Calculated properties

Compound & Space group & Theory & Result \\
\hline
WMoRu3Rh3 & Amm2 & r2SCAN+SOC & unit cell volume 223.8 Å³; number of formula units Z 2 \\
InAl3As4 & Pmm2 & SevenNet-l3i5 (machine-learned potential) & cell volume V 200.5 Å³; number of formula units Z 1 \\
HgIn2Se4 & I-4 & optB88-vdW & unit cell volume (14 atoms) 413.0 Å³ \\
CsBrF6 & R-3m, rhombohedral & DFT (r2SCAN) & volume of the conventional unit cell (hexagonal axes, 24 atoms) 442.0 Å³ \\
Sn3GeSSe7 & Cm, monoclinic & HSE06+D3 & unit cell volume 609.6 Å³; number of formula units Z 2 \\
Cu4Sc3GaO8 & P63/mmc & DFT (r2SCAN) & cell volume (Z = 2) 393.0 Å³ \\
SmOBr & R-3m & SevenNet-l3i5 (machine-learned potential) & unit cell volume (hexagonal axes) 435.6 Å³; number of atoms in the cell 18; volume per atom 24.20 Å³ \\
NbGe & Immm, orthorhombic & DFT (r2SCAN) & unit cell volume (Z = 4) 141.1 Å³ \\
chalcopyrite-ordered Ga2SbAs & - & HSE06+D3 & volume of the conventional unit cell 395.0 Å³; number of formula units Z 4; volume per atom 24.69 Å³ \\
K2Na(BF4)F2 & I-42m, tetragonal & DFT (r2SCAN) & cell volume 300.2 Å³; number of formula units Z 2; volume per atom 15.01 Å³ \\
FeCo2BSn & P4/mmm, tetragonal & DFT (PBE) & conventional cell volume 58.33 Å³; number of formula units Z 1 \\
PbSiP2 & I-42d & MS1 & volume of the conventional unit cell 363.7 Å³; number of formula units Z 4 \\
Pd3InAs3 & Pmn2_1, orthorhombic & r2SCAN+rVV10 & volume of the unit cell (28 atoms) 514.4 Å³; volume per atom 18.37 Å³ \\
ZrWCrC & P-6m2, hexagonal & DFT (r2SCAN) & volume of the unit cell (8 atoms) 109.5 Å³ \\
wurtz-kesterite Li2ZnSnSe4 & - & B3LYP & cell volume V 417.1 Å³; number of atoms in the cell 16 \\
CuMg4O5 & I4/mmm, tetragonal & DFT (r2SCAN) & cell volume V 185.8 Å³; number of atoms in the cell 20; volume per atom 9.290 Å³ \\
ordered Sn0.5Ge0.5 & P3m1, trigonal & PET-OMAD-S (machine-learned potential) & cell volume V 229.1 Å³; number of atoms in the cell 8 \\
Y4Ir3 & I4/mmm & DFT (r2SCAN) & unit cell volume (14 atoms) 315.6 Å³; volume per atom 22.54 Å³ \\
LuFe4P2 & P4_2/mnm, tetragonal & DFT (PBEsol) & unit cell volume (14 atoms) 166.9 Å³ \\
TcMnGa2 & Fm-3m, cubic & DFT (PBE) & cell volume V (16 atoms) 225.0 Å³ \\
Na2CuP & Cmcm, orthorhombic & r2SCAN+rVV10 & unit cell volume (Z = 4) 305.9 Å³ \\
Ir3Si & P4/mmm, tetragonal & DFT (r2SCAN) & volume of the conventional unit cell 54.45 Å³; number of atoms in the cell 4 \\
Y4Al5Zn & Amm2, orthorhombic & HSEsol & cell volume V (Z = 2) 436.0 Å³ \\
HfTiO4 & Cmmm & DFT (PBEsol) & cell volume 135.7 Å³; number of atoms in the cell 12; volume per atom 11.31 Å³ \\
CsS & P-62m, hexagonal & PET-OMAD-S (machine-learned potential) & unit cell volume (12 atoms) 454.3 Å³ \\
TiLi2Al & Fm-3m, cubic & DFT (r2SCAN) & cell volume (16 atoms) 235.1 Å³ \\
LaMoO4 & I4_1/a, tetragonal & DFT (r2SCAN) & unit cell volume (24 atoms) 341.0 Å³ \\
Sn3P4 & P-43m, cubic & DFT (PBEsol) & cell volume V 168.9 Å³; number of atoms in the cell 7 \\
Ba2GaNbO6 & Fm-3m, cubic & MACE-MPA-0 (machine-learned potential) & unit cell volume (40 atoms) 544.2 Å³; volume per atom 13.60 Å³ \\
TiTaCu & P4/nmm, tetragonal & EAM (force field) & unit cell volume (Z = 2) 96.95 Å³; volume per atom 16.16 Å³ \\
WN2 & P4_2/mnm, tetragonal & DFT (r2SCAN) & unit cell volume 67.92 Å³; number of formula units Z 2; volume per atom 11.32 Å³ \\
SmRhIn5 & P4/mmm, tetragonal & DFT (PBEsol) & unit cell volume 159.2 Å³; number of formula units Z 1 \\